DFT results

## Pt2Au [P-3m1]
r2SCAN meta-GGA results
spectral reflectance R(λ) at 450 nm: 64 %
spectral reflectance R(λ) at 550 nm: 69 %
spectral reflectance R(λ) at 633 nm: 73 %
spectral reflectance R(λ) at 650 nm: 73 %

## Na2MoO2F4 [P2_1/c]
HSE06 hybrid DFT results
ε_inf: 2.18
RI: 1.48
birefringence Δn: 0.068
normal-incidence reflectance below the band gap: 0.037
electronic polarizability: 8.58 Å³ per formula unit

## K2LiCoH6 [P-3m1]
r2SCAN meta-GGA results
remark: without LO-TO splitting
highest optical phonon frequency at Γ: 1755 cm-1

## ZrCrSi2 [Pbam]
r2SCAN meta-GGA results
remark: metallic, and in good metals electrons carry most of the heat
B/G ratio: 1.21
longitudinal elastic wave velocity (vl): 7.23 km s⁻¹
shear wave velocity: 4.53 km s⁻¹
mean sound speed: 4.99 km s⁻¹
Debye temperature: 601 K
minimum lattice thermal conductivity κ_min: 1.5 W/(m·K)

## KTa2Te4 [C2/m]
vdW-DF3-opt2 results
ρ: 7.38 g/cc
E_hull (compound itself excluded from the hull): -9 meV/atom
D(EF): 0.48 per eV per atom

## ordered Sr0.5Ca0.5P [P-62m]
r2SCAN + SOC results
remark: The undoped crystal's own electrons and holes change the coefficient by 10 μV/K or more up to 10¹⁹ per cm³ at 900 K, and the second set's often at heavier doping and lower temperature too. Those values hang on the gap, and on giving electrons and holes the same relaxation time. r2SCAN usually makes a gap too narrow. HSE06 gives these bands a gap of 1.11 eV
intrinsic thermopower at 600 K with a scattering rate proportional to the density of states: 27 μV/K
intrinsic thermopower at 900 K with a scattering rate proportional to the density of states: 73 μV/K

## ScZr2CN2 [P-3m1]
r2SCAN meta-GGA results
total magnetic moment per atom: 0.00 Bohr magnetons per atom

## Cs2Y2PaSe6 [C2/m], at 300 K
r2SCAN+rVV10 results
grain-interior phonon thermal conductivity parallel to a at 100 nm grain size: 1.3 W/(m·K)
κL along b in a single 100 nm grain: 1.3 W/(m·K)
lattice thermal conductivity along the c axis within a single 100 nm grain: 0.75 W/(m·K)